Calculations on Sr2LaPaAs4 (P2/m) with r2SCAN+rVV10 shifted to the HSE06 gap yield a refractive index at 589 nm (at 39° from a) of 3.25, a refractive index at 589 nm (at 19° from c) of 3.36 and a refractive index at 589 nm (along b) of 3.77.

Calculations on BFeO₄Pb (Pnma, No. 62) with r2SCAN+U shifted to the HSE06 gap yield a refractive index at 589 nm (along a) of 2.08, a refractive index at 589 nm (along b) of 2.25 and a refractive index at 589 nm (along c) of 2.21.

With r2SCAN+rVV10 shifted to the HSE06 gap, we obtain for Cl₆HKRh (P1, No. 1) a refractive index at 589 nm (at 10° from c) of 0.62, a refractive index at 589 nm (at 57° from b) of 1.48 and a refractive index at 589 nm (at 30° from a) of 2.02.

Calculations on F₂O₉Pb₂Ti₄ (C2/m, No. 12) with r2SCAN shifted to the HSE06 gap yield a refractive index at 589 nm (perpendicular to the bc plane) of 2.28, a refractive index at 589 nm (along b) of 2.33 and a refractive index at 589 nm (along c) of 2.35.